Computed values

Ti₂IrCo₅ (space group Amm2) was studied in r2SCAN+rVV10, where its formation energy equals -0.18 eV per atom.